Computed values

At the HSE06+SOC level, electrons in Zn7P10 in Fdd2 shows a peak relaxation-time-normalized power factor at 300 K of 9.2 ×10¹⁰ W/(m K² s) and a peak relaxation-time-normalized power factor at 600 K of 18 ×10¹⁰ W/(m K² s).
According to r2SCAN+SOC, conduction electrons in ordered GeSe$_{0.25}$S$_{0.75}$ in Pm (remark: The undoped crystal's own electrons and holes change the coefficient by 10 μV/K or more up to 10¹⁸ per cm³ at 900 K, and the second set's often at heavier doping and lower temperature too. Those values hang on the gap, and on giving electrons and holes the same relaxation time. r2SCAN usually makes a gap too narrow. HSE06 gives these bands a gap of 1.05 eV) has a peak relaxation-time-normalized power factor at 300 K of 8.1 ×10¹⁰ W/(m K² s), a peak relaxation-time-normalized power factor at 600 K of 26 ×10¹⁰ W/(m K² s) and a peak relaxation-time-normalized power factor at 900 K of 51 ×10¹⁰ W/(m K² s).